Calculated properties

Formula  Space group  System  Theory  Remark  Result  experimental value
intermetallic Cu2AgGa8  C2/m, #12  -  DFT-r2SCAN  -  heat of formation 0.09 eV atom⁻¹  -
Ba2PtSb3  Fmmm  -  r²SCAN+rVV10  -  ε_1 at 633 nm 4.8; ε_2 at 633 nm 17  -
Rb2SrPa2O7 (rubidium strontium protactinium oxide)  I4/mmm, #139  -  DFT-r2SCAN  -  heat of formation -3.27 eV atom⁻¹  -
intermetallic CaScZn4  F-43m, #216  -  PET-OMat-S (machine-learned potential)  -  longitudinal sound velocity v_l (polycrystalline) 4.375 km s⁻¹; speed of sound (shear waves, polycrystal) 2.364 km s⁻¹; elastic-constant Debye temperature T_D 297.1 K  -
In4GeP2S  I-42m  -  DFT-PBEsol  doubtful: the gap is so narrow that the bands may be inverted  CBM effective mass 0.02 m_e  -
Fr2Pa2S5 (francium protactinium sulfide)  Cmce, #64  -  r²SCAN+rVV10  -  calculated band gap 0.12 eV  -
HfZn3Ga3  R-3m  Pb substituting for Ga, 1 in 12  rev-vdW-DF2  -  DOS within ~0.4 eV of E_F 0.265 states/eV per atom  -
SrZnTe2 (strontium zinc telluride)  I-42d, #122  -  HSE06+D3  -  volume 30.6 Å³/atom  -
YAg7F12  P-1  -  DFT-HSE06  -  calculated direct band gap 1.85 eV  -
Zn2SiO4  I-42m, #121  mobile holes (h⁺)  HSE06 with spin–orbit coupling  -  Seebeck coefficient α for a doping density of 1e+18/cm³ at 300 K 635 uV/K; Seebeck coefficient α for a doping density of 1e+19/cm³ at 300 K 437 uV/K; Seebeck coefficient α for a doping density of 1e+20/cm³ at 300 K 244 uV/K; Seebeck coefficient α for a doping density of 1e+21/cm³ at 300 K 90 uV/K  -
CaAl2O4 (calcium aluminum oxide)  P21/m, #11  [100] axis strained uniaxially by -1.2%  DFT-PBEsol  -  ε_s 10.3  -
Ca2Ni7AlP3 (calcium nickel aluminum phosphide)  I-4m2, #119  -  DFT-r2SCAN  -  average Bader charge of Ca 1.38 e; average Bader charge of Ni -0.31 e; average Bader charge of Al 1.84 e; average Bader charge of P -0.82 e  -
ordered CaMg0.5Zn1.5Sn2  P-4m2, #115  -  DFT-r2SCAN  -  intraband plasma frequency 4.51 eV; root-mean-square Fermi velocity 9.88 ×10⁵ m/s; product of resistivity and mean free path 27.4 ×10⁻¹⁶ Ω m²; ħω_p,min 1.37 eV; max. plasma freq. 5.44 eV; ρλ along the most favorable axis 19.5 ×10⁻¹⁶ Ω m²  -
Ca2Ni2P  C2/c  -  DFT-r2SCAN  -  absorptive part of the interband relative permittivity at 0.5 eV 38; absorptive part of the interband relative permittivity at 0.75 eV 35; absorptive part of the interband relative permittivity at 1 eV 17; absorptive part of the interband relative permittivity at 1.25 eV 18; absorptive part of the interband relative permittivity at 1.5 eV 15; absorptive part of the interband relative permittivity at 2 eV 15  -
LaPt3Al2  Cmcm  neutral La-on-Al antisite, 24-atom cell  DFT-r2SCAN  -  DOS within ~0.4 eV of E_F 0.436 states/eV per atom  -
Ca2Pt3Cu  R-3m  neutral Pt-on-Ca antisite, 24-atom cell, from the pure elements  DFT-HSE06  doubtful: it includes the strain energy of another functional's geometry  formation energy E_f 1.60 eV  -
Mg8Ga  I4/mmm  (110) surface, ending in 3 Mg over Mg2Ga  DFT-r2SCAN  -  surface energy σ 0.81 J/m^2  -
La2Ni5B4 (lanthanum nickel boride)  C2/m, #12  -  DFT-r2SCAN  -  abs. cross section per particle volume (small sphere in water, 400–700 nm) 16 μm²/μm³; abs. cross section per particle volume (small sphere in water, 700–1350 nm) 5.1 μm²/μm³  -
intermetallic Hf2TiPd2Al5  P4/mbm, #127  -  DFT-r2SCAN  -  Ti quadrupolar coupling magnitude 6.44 MHz; highest ν_NQR(Ti) 1.38 MHz; electric field gradient V_zz at Pd 5.55 ×10²¹ V/m²; quadrupole asymmetry parameter for palladium 0.55; Pd quadrupolar coupling magnitude 88.6 MHz; highest ν_NQR(Pd) 25.2 MHz  -
Y2Sb  I4/mmm  -  r²SCAN+rVV10  -  electric field gradient V_zz at Sb 0.76 ×10²¹ V/m²; quadrupole asymmetry parameter for antimony 0.00; Sb quadrupolar coupling magnitude 9.98 MHz; highest ν_NQR(Sb) 2.99 MHz  -
K2HgAcF8 (potassium mercury actinium fluoride)  P-1, #2  -  DFT-r2SCAN  -  net spin moment 0.08 μB/atom  -
Cr2VS4  C2/m  -  DFT-r2SCAN  -  hole mass 7° off the bc-plane normal 1.1 m_e; b-axis hole mass m_h,b 1.1 m_e; effective hole mass along a direction tilted 7° from the c axis 1.6 m_e  -
Mg3BN3  P4/mmm, #123  P = 12 GPa  DFT-HSE06  -  calculated lowest direct band-gap energy E_dir 1.510 eV  -
HfRhP  P-62m  -  MACE-MPA-0 (machine-learned potential)  -  volume 15.2 Å³/atom  -
La10Ga3As3 (lanthanum gallium arsenide)  P-62m, #189  -  DFT-r2SCAN  -  electron population outside the atomic regions per formula unit 0.31  -
rock-salt InAs  Fm-3m  -  r²SCAN with the coupling to phonons  -  γ (r2SCAN, with SOC correction if any) 5.62 mJ/(mol K²)  -
Rb4NaNp3S8 (rubidium sodium neptunium sulfide)  R-3m, #166  -  r²SCAN+rVV10  -  band center ε_3p − E_F of occupied S states -2.67 eV  -
intermetallic Zn3Sn  P-1, #2  -  DFT-r2SCAN  -  position of the reflectivity dip 580 nm; R at the reflectance dip 67 %  -
K3PuCl6 (potassium plutonium chloride)  R-3, #148  -  r²SCAN+U  -  modulus of the Pu atomic spin moment with SO coupling 4.56 μB; net spin moment μ_S from a spin-orbit calculation 4.85 μB per formula unit  -
Mg3HfZr2Ni6  Immm  -  mBEEF  -  DOS within ~0.4 eV of E_F 0.694 states/eV per atom  -
brownmillerite-type Fe2Ca2O5  -  -  DFT-r2SCAN  -  Néel transition temperature 699 K; mean-field ordering temperature 1030 K; Curie–Weiss temperature -1000 K; energy span of the magnon dispersion 122 meV; fastest spin-wave speed 40 km s⁻¹; magnon velocity (minimum) 32 km s⁻¹  Néel temperature = 725 K (brownmillerite, powder), Curie-Weiss temperature = -615 K
CsVS2 (cesium vanadium sulfide)  C2/c, #15  temp. 600 K  r²SCAN+rVV10  -  κ_L 1.1 W/mK; lattice thermal conductivity without isotope scattering 1.1 W/mK; lattice contribution to the thermal conductivity with 100 nm grains 1.0 W/mK; thermal diffusivity of the lattice 0.79 mm²/s; volumetric heat capacity at constant volume 1.38 MJ/(m³ K); heat-capacity-weighted anharmonic linewidth-to-frequency ratio in percent 5.6  -